crystal	space group	method	result
Ga9NAs8	P31m, no. 157	PET-MAD-S 1.6+D3(BJ) (machine-learned potential)	unit cell volume (Z = 1) 376.5 Å³; volume per atom 20.91 Å³
MgMnGa	P21/m	r²SCAN	unit cell volume 103.0 Å³; number of formula units Z 2
Ga5As4Sb	R3m, no. 160	GFN1-xTB (tight binding)	conventional cell volume (hexagonal axes) 752.2 Å³; number of formula units Z 3
Zr6CSb	R-3	optB88-vdW	unit cell volume (hexagonal axes) 502.0 Å³; number of formula units Z 3
ordered AlAs0.75Sb0.25	P3m1, no. 156	GFN1-xTB (tight binding)	cell volume V 180.3 Å³; number of atoms in the cell 8
ordered CaHf0.5Zr0.5Sb	P-4m2, no. 115	r²SCAN	unit cell volume (6 atoms) 158.8 Å³
Ba2Y2AgAuSe2Te4	Amm2	SevenNet-0 (machine-learned potential)	cell volume V 736.4 Å³; number of atoms in the cell 24
Ba2SiP4	I-42d, no. 122	r²SCAN	unit cell volume 731.4 Å³; number of atoms in the cell 28
InAu2SbBi2	Cm, no. 8	HSE	unit-cell volume 323.5 Å³; number of atoms in the cell 12
ZnCdSn2O6	R3	MACE-MPA-0 (machine-learned potential)	unit-cell volume (hexagonal axes) 379.7 Å³; number of formula units Z 3; volume per atom 12.66 Å³
HfNb3C3Si	R3m	HSE	volume of the conventional unit cell (hexagonal axes) 308.8 Å³; number of formula units Z 3; volume per atom 12.87 Å³
indium niobate (InNbO4)	C2/c, no. 15	SevenNet-0+D3(BJ) (machine-learned potential)	unit cell volume 289.3 Å³; number of atoms in the cell 24